DFT results

LaAu$_2$GaAl$_4$ (space group P4/nmm, tetragonal) was studied in r2SCAN, where its density of states at the Fermi level with spin-orbit coupling equals 0.24 per eV per atom.
Within r2SCAN+rVV10, Y4SnPTe2 (space group P2/m) is found to have a density of states at the Fermi level with spin-orbit coupling of 0.28 per eV per atom.
Within r2SCAN+U+rVV10, Tl3CoCl6 (space group Cmc21) is found to have a density of states at the Fermi level with spin-orbit coupling of 0.46 per eV per atom.
K$_2$Pd$_2$NpSe$_4$ (space group C2/m, monoclinic) was studied in r2SCAN+rVV10, where its density of states at the Fermi level with spin-orbit coupling equals 0.56 per eV per atom.